DFT results

IrF3(10-11)/HfO2(001) [Pbca] interface, coincidence cell 2 by r2SCAN+rVV10 => shortest distance across 1.91 Å, interface dipole 2.30 eV
AlMoO4 (space group No. 65) by r2SCAN+U => elastic constant (C11) 624 GPa, elastic constant (C12) 49.6 GPa, elastic constant (C13) 103 GPa, elastic constant (C22) 445 GPa, elastic constant (C23) 235 GPa, elastic constant (C33) 369 GPa
MgMnB4 (space group No. 65) by r2SCAN meta-GGA => electrons per atom (filled shells, Mn 3d) 5.7, band centre from the Fermi level (filled shells, Mn 3d) -3.22 eV, electrons per atom (filled shells, B 2p) 2.8, band centre from the Fermi level (filled shells, B 2p) -5.09 eV
LiSnCl3 (space group No. 161) by r2SCAN+rVV10 => hole mass (in the ab plane) 8.6 m_e, hole mass (along c) 4.9 m_e
ZnCd5SeSTe4 (space group No. 156), 1 + 1 superlattice by r2SCAN meta-GGA => formation energy -0.6 eV per atom
Mg2MnB6 (space group No. 55) by r2SCAN meta-GGA (remark: metallic, and in good metals electrons carry most of the heat) => bulk over shear modulus 1.11, longitudinal sound speed 10.6 km/s, transverse sound speed 6.78 km/s, mean sound speed 7.45 km/s, Debye temperature 1069 K, minimum lattice thermal conductivity 3.1 W/(m K)
CaNi2Al3 (space group P6/mmm) by r2SCAN meta-GGA => wavelength (dip in reflectance) 520 nm, reflectance (dip in reflectance) 43 %
La3FeBi (space group No. 160), -2% biaxial strain in the (0001) plane by HSE06 hybrid DFT => lowest optical phonon at the zone centre (negative if imaginary) -45.20 cm⁻¹
KSrRhH6 (space group No. 216), substitutional Ir impurity at the Rh site, 1 in 8 by DFT (PBEsol) => substitution energy -0.5 eV
Ga4As3N (space group No. 215) by r2SCAN meta-GGA => mean phonon frequency 217 cm-1, Debye temperature of the mean phonon frequency 417 K, widest phonon gap 150 cm-1, zero point energy 40.4 meV/atom, isochoric specific heat at 298 K 0.346 J/(g K)
CuMn2(PO4)3 (space group P-1) by r2SCAN+U => bulk over shear modulus 1.75, longitudinal sound speed 6.31 km/s, transverse sound speed 3.59 km/s, mean sound speed 4.00 km/s, Debye temperature 526 K, minimum lattice thermal conductivity 1.5 W/(m K)
AgPd3F9 (space group No. 15) by r2SCAN meta-GGA => states at the Fermi level 0.16 per eV per atom
InGaAs2(110) covered by Au by r2SCAN with HSE06 band edges (remark: this method failed a lab check: a barrier's change between two contacts on one III–V crystal; this method failed a lab check: a barrier's change between two nitrides or other such compounds on Si or Ge) => electron barrier 0.174 eV, hole barrier 0.345 eV
Bi3TiTaO9 (space group No. 4) by r2SCAN shifted to the HSE06 gap with spin–orbit coupling => refractive index at 589 nm (nearly perpendicular to the ab plane) 2.43, refractive index at 589 nm (along b) 2.45, refractive index at 589 nm (at 7° from a) 2.49
TbPdIn (space group P-62m) by r2SCAN meta-GGA => field gradient Vzz (In) -5.74 ×10²¹ V/m², field gradient's asymmetry (In) 0.36, quadrupole coupling size (In) 107 MHz, highest NQR line (In) 17.7 MHz
SiAsSe3 (space group R-3), (01-18) surface, ending in Se over Se, As (out of SiAs), Si (out of SiAs), Se, Se and Se, from the bulk band edges by HSE06 hybrid DFT => surface ionization energy 5.6 eV
La2H4S (space group No. 166), at 300 K by r2SCAN meta-GGA => cubic forces at classical thermal displacements percent of harmonic 17, four phonon percent of heat carrying phonons scattering 4, tunnelling percent of conductivity 1
a-HfSiO4–HfTa interface by r2SCAN meta-GGA (remark: a learned potential made the glass; this method failed a lab check: effective work function on HfO₂) => effective work function 3.889 eV
TlSrCrCl6 (space group P-31c) by r2SCAN+U+rVV10 => sizes of spin moments (with spin-orbit coupling, Cr) 2.76 μB
NaMnAs2O7 (space group No. 5) by r2SCAN+U => energy above hull 0.0 meV/atom, density 4.21 g/cm³
In2Bi (space group No. 225) by SCAN => volume 34 Å³ per atom
LiCuO (space group No. 139), substitutional Mn impurity at the Li site by r2SCAN with HSE06 band edges => zero phonon line (hole capture at charge 0) 1.73 eV, relaxation energy (hole capture at charge 0) 0.21 eV, mean phonon energy (hole capture at charge 0) 52 meV, lower bound on the Huang Rhys factor (hole capture at charge 0) 4.0, classical barrier to nonradiative capture (hole capture at charge 0) 2.74 eV, emission peak if radiative (hole capture at charge 0) 1.52 eV
Na3CeSc3Se8 (space group No. 166) by r2SCAN+rVV10 => electrons per atom (filled shells, Ce 5d) 2.2, electrons per atom (filled shells, Ce 4f) 1.0, band centre from the valence band top (filled shells, Ce 4f) -0.62 eV, electrons per atom (filled shells, Sc 3d) 1.6, electrons per atom (filled shells, Se 4p) 4.8, band centre from the valence band top (filled shells, Se 4p) -1.77 eV
La2Zn3AlGe4 (space group No. 115) by r2SCAN meta-GGA => plasma frequency 4.87 eV, rms Fermi velocity 7.80 ×10⁵ m/s, resistivity times mean free path 18.0 ×10⁻¹⁶ Ω m², lowest plasma frequency 1.67 eV, highest plasma frequency 5.84 eV, resistivity times mean free path along best axis 12.8 ×10⁻¹⁶ Ω m²